Crystal & Symmetry & Functional & Remark & Total magnetic moment [μB per formula unit] \\
\hline
Cr3 Ni3 V1 & Cm, monoclinic & r²SCAN & the magnetic order is undecided & 0.51 \\